Calculated properties

| Compound | Space group | Case | Functional | Remark | Substitutional energy [eV] |
|---|---|---|---|---|---|
| Al2In2BAs5 | R3m, rhombohedral | Hf substitutional on In (site 2 of 2), 1 in every 8 substituted | DFT (PBEsol) | doubtful | 0.2 |
| Ni3Ti-type Pd3Ti | - | Li substitutional on Pd (site 2 of 2), 1 in every 36 substituted | DFT (PBEsol) | - | 0.8 |
| MoW2TaP4 | P3m1, trigonal | S substitutional on P (next to 3 Mo and 3 W), 1 in every 16 substituted | MS-B86bl | doubtful: it includes the strain energy of another functional's geometry | 1.1 |
| CuIn5S4Se4 | P-42m | Sb substituting for Se, 1 in 8 | HSE06 hybrid DFT | doubtful: it includes the strain energy of another functional's geometry | 2.1 |
| NiV7 | Im-3m, cubic | Cu substitutional on Ni, 1 in every 4 substituted | vdW-DF | doubtful: it includes the strain energy of another functional's geometry | 0.8 |
| InSn2SbTe5 | P21, monoclinic | Hg substitutional on Sb, 1 in every 4 substituted | MACE-MPA-0 (machine-learned potential) | doubtful: it includes the strain energy of another functional's geometry | 0.4 |
| Pt2PdSi4 | R-3m | Au substituting for Pt, 1 in 8 | optB86b-vdW | doubtful: it includes the strain energy of another functional's geometry | 1.7 |
| double perovskite Sr2AlTaO6 | Fm-3m | Pd substituting for Al, 1 in 4 | HSE06 hybrid DFT | doubtful: it includes the strain energy of another functional's geometry | 8.6 |
| AlCo2Si2 | P-3m1, trigonal | Sc substitutional on Al, 1 in every 9 substituted | r2SCAN+rVV10 | - | 0.6 |
| V2TaZrGe2 | P4mm, tetragonal | Ti substitutional on Zr, 1 in every 4 substituted | rev-vdW-DF2 | doubtful: it includes the strain energy of another functional's geometry | 0.3 |
| In2Sc3Y3N8 | P2/m, monoclinic | P substitutional on N (next to 1 In, 2 Sc and 3 Y), 1 in every 16 substituted | DFT (PBEsol) | - | 2.4 |
| beta-Si3N4 | P63/m, hexagonal | Ag substitutional on Si, 1 in every 18 substituted | r2SCAN meta-GGA | - | 10.5 |
| SrN6 | Fddd, orthorhombic | Si substitutional on N (3-fold site), 1 in every 36 substituted | DFT (PBEsol) | - | 2.9 |
| VNbTa2N4 | P-6m2, hexagonal | B substitutional on N (next to 3 Ta and 3 V), 1 in every 16 substituted | SCAN+rVV10 | doubtful: it includes the strain energy of another functional's geometry | 3.3 |
| TaSi2 | P3112, trigonal | Ir substitutional on Si, 1 in every 18 substituted | vdW-DF-cx | doubtful: it includes the strain energy of another functional's geometry | 1.1 |
| La5Ge2Te | Fmmm, orthorhombic | Bi substitutional on Ge (site 2 of 2), 1 in every 8 substituted | MS1 | doubtful: it includes the strain energy of another functional's geometry | 0.0 |
| PtSTe | Pm, monoclinic | Cl substitutional on S (site 3 of 4), 1 in every 16 substituted | r2SCAN+D3(BJ)+SOC | doubtful: it includes the strain energy of another functional's geometry | 0.0 |
| Ga2CuAgSe2Te2 | C2, monoclinic | I substitutional on Te, 1 in every 10 substituted | HSE06 hybrid DFT | doubtful | 1.1 |
| Sn2AuRh | P-3m1, trigonal | Ru substitutional on Rh, 1 in every 9 substituted | MS-PBEl | doubtful: it includes the strain energy of another functional's geometry | 1.0 |
| HfNi6Ge4 | P-6m2, hexagonal | Au substitutional on Ni (11-fold site), 1 in every 18 substituted | r2SCAN+rVV10 | - | 1.2 |
| Zn4BeSe3Te2 | Imm2, orthorhombic | Ga substitutional on Zn (site 2 of 4), 1 in every 12 substituted | r2SCAN+D3(BJ) | - | 1.6 |
| alpha-CaF2 | - | Ti substitutional on Ca, 1 in every 16 substituted | DFT (PBEsol) | - | 4.0 |
| Cu2CoTi3S8 | R-3m | As substituting for S (next to 1 Cu and 3 Ti), 1 in 16 | r2SCAN meta-GGA | - | 1.9 |
| Pd4La2Ge3Si | P-4m2, tetragonal | Ag substitutional on Pd (site 1 of 3), 1 in every 16 substituted | PET-MAD-S 1.6 (machine-learned potential) | - | 1.1 |
| InPtRh2 | I4/mmm, tetragonal | Zn substitutional on In, 1 in every 8 substituted | r2SCAN+rVV10+SOC | doubtful: it includes the strain energy of another functional's geometry | 0.3 |
| HgP2 | P43212, tetragonal | Sb substitutional on P (next to 2 P), 1 in every 32 substituted | r2SCAN+SOC | doubtful: it includes the strain energy of another functional's geometry | 0.6 |
| AlY2LaO6 | Pmn21, orthorhombic | Ca substitutional on La, 1 in every 4 substituted | DFT (PBEsol) | - | 2.8 |
| Rh3NiZn4 | P4/mmm | Au substituting for Rh (8-fold site), 1 in 12 | TM | doubtful: it includes the strain energy of another functional's geometry | -0.1 |
| Al4PtRu | R-3m, rhombohedral | Hg substitutional on Al (4-fold site), 1 in every 16 substituted | r2SCAN meta-GGA | doubtful | 1.8 |
| YB4 | P4/mbm, tetragonal | Zr substitutional on Y, 1 in every 8 substituted | SG4 | - | 0.9 |
| B2 PdAl | Pm-3m | Cd substituting for Pd, 1 in 16 | AM05 | doubtful: it includes the strain energy of another functional's geometry | 2.3 |
| Ti5HfN4O6 | Cm, monoclinic | vanadium substitutional on Ti (site 2 of 5), 1 in every 15 substituted | DFT (PBEsol) | - | 2.2 |